DFT results

C<sub>6</sub>H<sub>3</sub>ClF<sub>5</sub>N in P-1
functional: r2SCAN+rVV10
quadrupole coupling size (Cl): 3.61 MHz
highest NQR line (Cl): 2.08 MHz

NdTlSiS<sub>4</sub> in P2<sub>1</sub>/m
functional: r2SCAN+rVV10
nearest neighbours (Si–S): 2.10 Å
nearest neighbours (Nd–S): 2.85 Å
nearest neighbours (Tl–S): 3.24 Å

V<sub>3</sub>Ba<sub>2</sub>F<sub>12</sub> in P-1
functional: r2SCAN+U
electrons per atom (filled shells, Ba 5p): 6.0
band centre from the valence band top (filled shells, Ba 5p): -12.99 eV
electrons per atom (filled shells, V 3d): 3.1
band centre from the valence band top (filled shells, V 3d): -2.81 eV
electrons per atom (filled shells, F 2p): 5.6
band centre from the valence band top (filled shells, F 2p): -6.15 eV

Sc8Ge3PS4 in R-3m
functional: r²SCAN
resistivity times mean free path along worst axis: 33.0 ×10⁻¹⁶ Ω m²

Fe<sub>2</sub>VTi in Fm-3m
functional: r²SCAN
colour CIELAB (L*): 76
colour CIELAB (a*): 0.00
colour CIELAB (b*): 4
colour CIELAB (C*): 4

C<sub>13</sub>H<sub>5</sub>Cl<sub>4</sub>N<sub>2</sub>S in P-1
functional: r2SCAN+rVV10 shifted to the HSE06 gap
direct absorption at 589 nm: 0.021 per μm

Nb<sub>3</sub>TaS<sub>8</sub> in C2/m
functional: rVV10
lowest optical phonon at the zone centre (negative if imaginary): 86.66 cm⁻¹

RhRu<sub>2</sub>Ni<sub>2</sub> in C2/m
functional: r²SCAN
states at the Fermi level per eV per atom of its element (Ni 3d): 0.92
states at the Fermi level per eV per atom of its element (Ru 4d): 1.19
states at the Fermi level per eV per atom of its element (Rh 4d): 0.78

Po<sub>5</sub>Te<sub>4</sub>I in R-3m
functional: r2SCAN+rVV10
density: 7.91 g/cm³
cohesive energy: 2.37 eV/atom
states at Fermi level: 0.719 per eV per atom

PdNbMnSe<sub>4</sub> in Cm
functional: r²SCAN
electrons per atom (filled shells, Mn 3d): 5.4
band centre from the Fermi level (filled shells, Mn 3d): -3.48 eV
electrons per atom (filled shells, Pd 4d): 9.0
band centre from the Fermi level (filled shells, Pd 4d): -3.49 eV
electrons per atom (filled shells, Nb 4d): 4.0
band centre from the Fermi level (filled shells, Nb 4d): -3.41 eV

Sr3IrAu in C2/m
functional: r²SCAN
elastic constant (C44): 14.4 GPa
elastic constant (C55): 11.0 GPa
elastic constant (C66): 1.4 GPa
elastic constant (C15): -5.9 GPa
elastic constant (C25): -2.1 GPa
elastic constant (C35): -4.8 GPa

KPdH2Cl8 in P-1
functional: r2SCAN+rVV10 shifted to the HSE06 gap
refractive index at long wavelengths: 2.21
electronic permittivity: 4.88
refractive index at 589 nm: 2.43
birefringence at long wavelengths: 0.390
birefringence at 589 nm: 0.657
onset of direct absorption at 1 per μm: 1.82 eV

SnTlLi<sub>6</sub> in R-3m
functional: r2SCAN+rVV10
shear modulus: 18 GPa
Young's modulus: 45 GPa

AlMnNi<sub>2</sub> in I4/mmm
functional: r²SCAN
reflectance (450 nm): 44 %
reflectance (550 nm): 45 %
reflectance (633 nm): 46 %
reflectance (650 nm): 47 %

RuZr<sub>6</sub>O in P-1
functional: r²SCAN
shear modulus: 65 GPa
Young's modulus: 168 GPa

(111) pyrochlore Ti<sub>2</sub>Y<sub>2</sub>O<sub>7</sub> surface
functional: r²SCAN
remark: may be polar
surface energy: 1.4 J/m2

In<sub>9</sub>Pd<sub>2</sub>Mg<sub>3</sub> in Immm
functional: r²SCAN
resistivity times mean free path along worst axis: 17.4 ×10⁻¹⁶ Ω m²

Mg<sub>8</sub>PSe<sub>7</sub> in Immm, closely spaced impurity pair
functional: HSE
theoretical widest gap near the Fermi level: 2.383 eV
theoretical gap between filled and empty levels: 2.383 eV
interaction energy of the pair (negative for attraction): -0.824 eV

spinel In<sub>2</sub>ZnO<sub>4</sub> in Fd-3m, neutral In vacancy defect (Vac<sub>In</sub>), In-rich limit
functional: r²SCAN
unrelaxed formation energy: 9.78 eV
change of net moment: 1 μB

ThIr2Si2 in P4/nmm, (001) surface, ending in Th over Ir and, on the other side, ending in Si over 2 Ir
functional: r²SCAN
mean surface energy: 1.88 J/m²
mean tensile surface stress averaged over directions: 1.5 N/m

InSbS3 in Pnma
functional: r2SCAN+rVV10
energy above hull: 0.0 meV/atom
cohesive energy: 3.49 eV/atom
density: 4.67 g/cm³
formation energy with spin-orbit coupling: -0.551 eV/atom

Hf4CN3 in C2/m, neutral Hf vacancy (site 4 of 4), 48-atom cell
functional: r²SCAN
density of states within about 0.4 eV of the Fermi level: 0.225 states/eV per atom

Na<sub>2</sub>Mg(SeO<sub>4</sub>)<sub>2</sub>·2H<sub>2</sub>O in P-1
functional: HSE
theoretical band gap: 5.9 eV

RbZnIn2Br5 in I4/mcm
functional: r2SCAN+rVV10
mean electron mass: 0.64 m_e